Simulation summary

| crystal | symmetry | theory | shear modulus [GPa] | Young's modulus [GPa] |
|---|---|---|---|---|
| CaBeSn2As4 | I-4 | r2SCAN+rVV10 | 15 | 40 |